1. Lu2Sn2O7 (Fd-3m), ion: Cu, by: interstitial, directions: 1: r2SCAN (on a learned potential's structures, which DFT didn't relax again where its forces were small, with any size correction from that potential's own relaxations) (remark: here with no correction for the supercell's size) interstitial Cu migration barrier along the lowest-energy path 1.636 eV